First-principles data

At the r2SCAN+rVV10 level, C5H3N3O5 [Pna2_1] shows an effective mass of electrons of 5.50 m₀.